According to PET-OMat-S (machine-learned potential), trigonal BaMg₂Sb₂ [P3̄m1] has a unit-cell volume of 165.7 Å³, a number of formula units Z of 1 and a volume per atom of 33.13 Å³.